{"compound": "BaSr3Pt2 intermetallic", "space_group": "R3m", "method": "GGA-PBEsol", "magnetic moment [μB per formula unit]": 0.00}
{"compound": "YCr2Se4 (yttrium chromium selenide)", "space_group": "C2/m", "method": "HSE", "magnetic moment [μB/formula unit]": 7.0}
{"compound": "SrMnNpO5 (strontium manganese neptunium oxide)", "space_group": "P-1", "method": "r²SCAN+U", "magnetic moment [μB/formula unit]": 6.0}
{"compound": "TaCl3", "space_group": "C2/m", "method": "DFT-LDA", "net moment per formula unit [μB]": 0.00}
{"compound": "PtCoAl", "space_group": "I4mm", "method": "DFT-LDA", "magnetic moment [μB/formula unit]": 0.00}
{"compound": "Ni12CuSn3 intermetallic", "space_group": "P4/mmm", "method": "r²SCAN", "net magnetisation per formula unit [Bohr magnetons]": 2.96}
{"compound": "FeNiB (iron nickel boride)", "space_group": "Ima2", "method": "DFT-LDA", "magnetic moment per formula unit [μB]": 1.88}
{"compound": "LaNi7O12 (lanthanum nickel oxide)", "space_group": "Im-3", "method": "GGA-PBEsol", "remark": "another spin order may be lower", "total spin moment [μB per formula unit]": 3.89}
{"compound": "Nd2Pd3Sb4", "space_group": "P21/m", "method": "r²SCAN+rVV10", "remark": "4f moments left out", "M_tot [μB per formula unit]": 0.00}
{"compound": "magnesium orthosilicate", "space_group": "Fddd", "method": "r²SCAN+U", "total spin moment [μB per formula unit]": 0.00}
{"compound": "WI2F6", "space_group": "C2/m", "method": "optB86b-vdW", "magnetic moment per formula unit [μB]": 0.00}
{"compound": "SrCaSmBiO6", "space_group": "P-1", "method": "r²SCAN+rVV10", "remark": "4f moments left out", "total spin moment per formula unit [μB]": 0.00}